Calculated properties

| Compound | Space group | Case | Functional | Remark | Result |
|---|---|---|---|---|---|
| BaAs<sub>2</sub> | Pc, no. 7 | H at an interstitial site (H<sub>i</sub>) | r2SCAN+rVV10 with HSE06 band edges | further charges may be stable | transition level above valence band (+1/-1) 0.74 eV; transition level below conduction band (+1/-1) 0.08 eV |
| Rb<sub>2</sub>AsCl<sub>5</sub> | I4mm, no. 107 | - | PBEsol+D3(BJ) | - | mean electronic relative permittivity 2.979; long-wavelength refractive index (mean over directions) 1.726; birefringence (extraordinary less ordinary index) -0.165 |
| Co<sub>2</sub>RhAl | P4/mmm, no. 123 | - | MACE-MPA-0 (machine-learned potential) | - | lowest optical phonon at the zone centre (negative if imaginary) 88.44 cm⁻¹ |
| Au<sub>4</sub>GaSn | C2/m, no. 12 | - | r2SCAN | - | plasma frequency 7.53 eV; rms Fermi velocity 10.7 ×10⁵ m/s; resistivity times mean free path 9.73 ×10⁻¹⁶ Ω m²; lowest plasma frequency 6.13 eV; highest plasma frequency 8.44 eV; resistivity times mean free path along best axis 8.20 ×10⁻¹⁶ Ω m² |
| ZrCuZn | Immm, no. 71 | - | r2SCAN | - | mean Bader basin volume (Zr) 15.0 Å³; mean Bader basin volume (Cu) 16.2 Å³; mean Bader basin volume (Zn) 16.2 Å³ |
| Ca3LaPt8 | P3m1 | - | r2SCAN | - | field gradient Vzz (La) 0.64 ×10²¹ V/m²; field gradient's asymmetry (La) 0.00; quadrupole coupling size (La) 3.19 MHz; highest NQR line (La) 0.683 MHz |
| MgZrS<sub>3</sub> | P2<sub>1</sub>/m, no. 11 | - | r2SCAN | - | energy above hull 46 meV/atom; cohesive energy 4.95 eV/atom; density 3.27 g/cm³ |
| PbEr2S4 | Pnma, orthorhombic | - | r2SCAN shifted to the HSE06 gap | 4f levels left out | onset of direct absorption at 1 per μm 3.47 eV; calculated onset above band gap 0.36 eV; onset of direct absorption at 10 per μm 3.77 eV; direct absorption at 589 nm 0.00 per μm; efficiency of an ideal solar cell 0.5 μm thick by direct absorption 1.3 % |